Simulation summary

Within DFT-HSE06, the beryllium oxide BeO2 (Pa-3, #205) is found to have a unit cell volume (Z = 4) of 77.29 Å³.
Within MACE-MPA-0 (machine-learned potential), the scandium titanium aluminum nitride Sc6TiAlN8 (Fm-3m, #225) is found to have a unit-cell volume of 694.8 Å³ and a number of atoms in the cell of 64.
Within r2SCAN+rVV10, Hg11Ga4As4Br16 (C2/m) is found to have a unit cell volume of 2232 Å³ and a number of formula units Z of 2.
the iron mercury aluminum silicide FeHg3Al9Si5 (P-62m, #189) was studied in DFT-PBE, where its cell volume (18 atoms) equals 321.7 Å³ and its volume per atom equals 17.87 Å³.
Ba2BiTaO6 (R-3) was studied in DFT-HSE06, where its unit cell volume (hexagonal axes) equals 470.6 Å³, its number of atoms in the cell equals 30 and its volume per atom equals 15.69 Å³.
Na2Ba6Nb2O9(PO4)2 (P-3m1) was studied in DFT-r2SCAN, where its cell volume (29 atoms) equals 427.8 Å³.
C2H12B2N2 (P21/c, #14) was studied in BEEF-vdW, where its unit cell volume equals 296.3 Å³ and its number of formula units Z equals 2.
Within TM, L12 TiIr3 (Pm-3m, #221) is found to have a unit cell volume (4 atoms) of 56.66 Å³.
Within DFT-r2SCAN, CoNiPd2 (P-6m2) is found to have a conventional cell volume (Z = 2) of 104.9 Å³.
YAlCO (R-3m) was studied in DFT-r2SCAN, where its cell volume (hexagonal axes, 24 atoms) equals 320.6 Å³.
Within PET-OMat-S+D3(BJ) (machine-learned potential), Sb2Te3 (R-3m) is found to have a volume of the conventional unit cell (hexagonal axes, Z = 3) of 479.0 Å³.
the cobalt tin boride Co21Sn2B6 (Fm-3m, #225) was studied in DFT-r2SCAN, where its cell volume equals 1162 Å³, its number of formula units Z equals 4 and its volume per atom equals 10.02 Å³.
Within BLYP, the Ir-Zn-Al compound Ir2ZnAl (P4/mmm, #123) is found to have a cell volume V (4 atoms) of 58.12 Å³.
Within DFT-r2SCAN, the europium hafnium antimonide Eu3Hf3Sb4 (P-6m2, #187) is found to have a unit cell volume (Z = 2) of 610.0 Å³.
Within optB88-vdW, Rb (Im-3m, #229) is found to have a volume of the conventional unit cell of 142.2 Å³, a number of atoms in the cell of 2 and a volume per atom of 71.08 Å³.
Within rMS-RPBEl, the Cr-Mn-Al compound Cr2Mn3Al (P4/mmm, #123) is found to have a cell volume of 67.39 Å³ and a number of formula units Z of 1.